First-principles data

* ordered Zr0.75Ti0.25N (space group Cmmm): DFT (r2SCAN) unit-cell volume (16 atoms) 183.4 Å³
* BeCdSeTe (space group Pmm2): PET-OMAD-S (machine-learned potential) unit-cell volume 99.05 Å³, number of atoms in the cell 4
* delta′-NbN (space group P63/mmc): optB86b-vdW unit-cell volume (4 atoms) 42.43 Å³, volume per atom 10.61 Å³
* Ti3MoN2 (space group Imm2): MACE-MPA-0 (machine-learned potential) unit-cell volume (12 atoms) 150.5 Å³, volume per atom 12.55 Å³
* Al2Mo3O12 (space group Pbcn): DFT (r2SCAN) unit-cell volume (68 atoms) 1036 Å³
* 1T-GeS2 (space group P-3m1): rev-vdW-DF2 unit-cell volume (Z = 1) 59.26 Å³
* TiGeO4 (space group I4_1md): MACE-MPA-0 (machine-learned potential) unit-cell volume 245.1 Å³, number of atoms in the cell 24
* Be2AlCN (space group R3m): r²SCAN+rVV10 unit-cell volume (hexagonal axes) 127.5 Å³, number of formula units Z 3